Q: What does DFT-r2SCAN give for HfZr<sub>2</sub>Pt<sub>9</sub> (space group No. 123)?
A: The E<sub>hull</sub> is 11 meV per atom, the cohesive energy (E<sub>coh</sub>) is 6.86 eV per atom, the electronic DOS g(E<sub>F</sub>) is 0.08 per eV per atom, the band value of the electronic specific heat coefficient is 2.2 mJ/(mol K²), the crystal density is 18.07 g/cm³ and the DFT+SOC formation energy is -1.090 eV per atom.

Q: What does DFT-r2SCAN give for Ba<sub>2</sub>Cd<sub>3</sub>In (space group No. 8)?
A: The E<sub>hull</sub> is 2 meV per atom, the cohesive energy (E<sub>coh</sub>) is 2.06 eV per atom, the electronic DOS g(E<sub>F</sub>) is 0.62 per eV per atom, the band value of the electronic specific heat coefficient is 8.82 mJ/(mol K²) and the crystal density is 6.22 g/cm³.

Q: What does DFT-r2SCAN give for La2ZrPt4Ge3 (space group P-4m2)?
A: The E<sub>hull</sub> is 99 meV per atom, the cohesive energy (E<sub>coh</sub>) is 5.84 eV per atom, the electronic DOS g(E<sub>F</sub>) is 0.62 per eV per atom, the band value of the electronic specific heat coefficient is 14.6 mJ/(mol K²), the crystal density is 11.21 g/cm³ and the DFT+SOC formation energy is -1.039 eV per atom.

Task: estimate the DFT-r2SCAN result for CaHfAsP (space group No. 160).
Answer: E<sub>hull</sub> 2 meV per atom, cohesive energy (E<sub>coh</sub>) 5.08 eV per atom, electronic DOS g(E<sub>F</sub>) 0.11 per eV per atom, band value of the electronic specific heat coefficient 1.00 mJ/(mol K²), crystal density 6.17 g/cm³ and DFT+SOC formation energy -1.403 eV per atom